Compound & Space group & Functional & Result \\
\hline
RhSc2Y & Pnma & r²SCAN & elastic constant (C11) 106 GPa; elastic constant (C12) 61.7 GPa; elastic constant (C13) 59.5 GPa; elastic constant (C22) 83.2 GPa; elastic constant (C23) 52.2 GPa; elastic constant (C33) 105 GPa \\
GdPtSi & I41md & r²SCAN & elastic constant (C11) 177 GPa; elastic constant (C12) 82.3 GPa; elastic constant (C13) 109 GPa; elastic constant (C33) 223 GPa; elastic constant (C44) 41.0 GPa; elastic constant (C66) 47.6 GPa \\
BeCaFP & P4/nmm & r²SCAN & elastic constant (C11) 179 GPa; elastic constant (C12) 33.1 GPa; elastic constant (C13) 44.7 GPa; elastic constant (C33) 126 GPa; elastic constant (C44) 47.4 GPa; elastic constant (C66) 39.6 GPa \\
Ba4MgSr4 & I4/m & r²SCAN & elastic constant (C11) 14.6 GPa; elastic constant (C12) 8.5 GPa; elastic constant (C13) 7.8 GPa; elastic constant (C33) 16.2 GPa; elastic constant (C44) 6.3 GPa; elastic constant (C66) 7.8 GPa \\